compound; space group; functional; reflectance (450 nm) [%]; reflectance (550 nm) [%]; reflectance (633 nm) [%]; reflectance (650 nm) [%]
Ir4Ru4Fe; No. 139; DFT (r2SCAN); 73; 75; 76; 76
PdTi4S8; R-3m; DFT (r2SCAN); 38; 38; 34; 35
Y3AsTe2; No. 71; r²SCAN+rVV10; 24; 20; 17; 17
AuY6Te3S2; No. 12; r²SCAN+rVV10; 25; 31; 38; 40
Ga3AuZr2; No. 8; DFT (r2SCAN); 50; 50; 49; 50
Nb2MoPd; P4/mmm; DFT (r2SCAN); 64; 62; 58; 58
VZrB3; No. 63; DFT (r2SCAN); 50; 49; 53; 53
InNiLa; No. 62; DFT (r2SCAN); 53; 56; 53; 53
C15 Ru2La; -; DFT (r2SCAN); 57; 66; 71; 71
Zr2BCl2; No. 166; r²SCAN+rVV10; 19; 26; 37; 37
Rh2NiYSi2; No. 74; DFT (r2SCAN); 44; 48; 54; 55
Ga16Ir3La4; No. 123; DFT (r2SCAN); 52; 57; 58; 59
BiCoSb; No. 31; DFT (r2SCAN); 59; 55; 56; 56
SnMn2CrN; No. 123; DFT (r2SCAN); 47; 52; 54; 54
Ba2MgAg3Sb4; P-4m2; r²SCAN+rVV10; 45; 41; 36; 35
Al4Ce; No. 139; DFT (r2SCAN); 63; 58; 56; 56